Compound & Space group & Method & Result \\
\hline
Ti2Co4CdSn & R-3m & PBEsol & cell volume V (hexagonal axes) 319.7 Å³; number of atoms in the cell 24 \\
NiAs-type CrTe & P6$_3$/mmc, No. 194 & PBE & unit cell volume 91.90 Å³; number of formula units Z 2 \\